First-principles data

| Compound | Symmetry | Method | Result |
|---|---|---|---|
| Ba₂MgSeO₆ | Fm3̄m | PBEsol | lowest zone-center optical phonon frequency (negative if imaginary) 134.9 cm^-1; linear CTE α_avg (300 K) 12.44 ×10⁻⁶ K⁻¹; Grüneisen parameter at room temperature 1.817; constant-pressure heat capacity (Cp) at room temperature 204.4 J/(mol K); S at 298.15 K 206.3 J/(mol K); signed birefringence (nε − nω) 0.000 |
| Ca₂Au₃As | Fmmm | r2SCAN | energy above the convex hull 36 meV per atom; crystal binding energy relative to isolated atoms 3.73 eV per atom; density of states at the Fermi level 0.33 per eV per atom; bare linear specific-heat coefficient γb 4.68 mJ/(mol K²); crystallographic density Dx 9.15 g/cm^3; ΔHf (incl. SOC) -0.846 eV per atom |